According to r²SCAN+rVV10, monoclinic Cl6 Ir1 Zn1 (No. 5) has an ωp of 1.07 eV, a r.m.s. Fermi speed of 1.29 ×10⁵ m/s, a ρ·λ of 59.8 ×10⁻¹⁶ Ω m², a lowest plasma frequency ωp of 0.94 eV, a Drude plasma energy (maximum over directions) of 1.17 eV and a ρλ product along the best axis of 52.3 ×10⁻¹⁶ Ω m².

According to r²SCAN+rVV10, amorphous Si84Zr16 oxynitride with 7% N (remark: a learned potential made the glass) has a gravimetric density of 2.613 g/cm3, an elastic modulus (E) of 68.739 GPa, a mean coordination of the cations of 4.176, an average bond length of 1.708 angstrom and a formation energy of -2.887 eV per atom.

According to r²SCAN-L, cubic Ag2 Ca1 In1 (No. 225) (at 6 GPa) has a V/N of 20.1 Å^3/atom.

At the r2SCAN level, cubic Cu1 Mn1 Pt1 Zn1 (No. 216) shows a 450 nm reflectance of 56 %, a 550 nm reflectance of 51 %, a 633 nm reflectance of 59 % and a 650 nm reflectance of 59 %.